First-principles data

## tetragonal SrWO₄ in I4₁/amd, #141, gap: G0W0
G0W0@r2SCAN results
calculated minimum direct G0W0 band gap without excitonic effects: 7.42 eV